First-principles data

Ga6AlAsSb6 in R3m, at 4 GPa
functional: r2SCAN meta-GGA
lattice constant a: 4.211 Å
lattice constant c: 72.19 Å
density: 5.620 g/cm³
mean distance to the nearest neighbour: 2.560 Å
shortest distance from As to its first shell of neighbours: 2.418 Å
longest distance from As to its first shell of neighbours: 2.526 Å

Pb5S3Te2 in C2/m
functional: r2SCAN meta-GGA
lattice constant a: 14.45 Å
lattice constant b: 4.374 Å
lattice constant c: 10.82 Å
density: 7.739 g/cm³
mean distance to the nearest neighbour: 2.997 Å
β of the conventional cell: 119.4 °